First-principles data

PBEsol run on HfTiNb2Ge2 (I4mm, no. 107) finished: cell volume = 206.3 Å³, number of formula units Z = 2, volume per atom = 17.19 Å³
r2SCAN+D4 run on Au2Sb3 (R-3m, no. 166) finished: cell volume (hexagonal axes) = 719.4 Å³, number of atoms in the cell = 30, volume per atom = 23.98 Å³
HSE06 run on zinc metastannate (C2, no. 5) finished: cell volume = 168.1 Å³, number of formula units Z = 2
PBEsol, at 300 K with vibrations, on the crystal relaxed again in that run on alpha-BeH2 (Ibam) finished: cell volume = 277.6 Å³, number of formula units Z = 12
HSE06+D3 run on CaSb2Te4 (R-3m, no. 166) finished: cell volume (hexagonal axes) = 642.2 Å³, number of atoms in the cell = 21
BEEF-vdW run on Pt5Cu (Cmmm) finished: cell volume = 184.3 Å³, number of atoms in the cell = 12
PBE run on K3Au3Bi2 (R-3m) finished: cell volume (hexagonal axes) = 783.4 Å³, number of formula units Z = 3, volume per atom = 32.64 Å³
PET-OMat-S (machine-learned potential) run on CsYIn2Br6 (R3) finished: cell volume (hexagonal axes, 30 atoms) = 1289 Å³, volume per atom = 42.96 Å³